Calculated properties

CoPt5Rh6 (No. 71) / DFT-r2SCAN / nearest neighbours (Rh–Pt): 2.64 Å / nearest neighbours (Co–Rh): 2.67 Å / nearest neighbours (Pt–Pt): 2.69 Å
MnSiTa (No. 38) / DFT-r2SCAN (remark: metallic, and in good metals electrons carry most of the heat) / bulk over shear modulus: 1.51 / longitudinal sound speed: 5.52 km/s / transverse sound speed: 3.28 km/s / mean sound speed: 3.63 km/s / Debye temperature: 448 K / minimum lattice thermal conductivity: 1.2 W/(m K)
ordered Hf1.5Ti0.5Cu3 (No. 38), in the Hf3TiPt6 lattice / DFT-r2SCAN / net magnetic moment: 0.20 μB/atom
SnGeSe4 (P-42c), at 600 K / r2SCAN+rVV10 / lattice thermal conductivity: 0.82 W/(m K) / isotopically pure lattice thermal conductivity: 0.83 W/(m K) / lattice thermal conductivity in 100 nm grains: 0.72 W/(m K) / lattice thermal diffusivity: 0.57 mm²/s / isochoric heat capacity: 1.43 MJ/(m³ K) / heat capacity weighted anharmonic linewidth percent of frequency: 3.4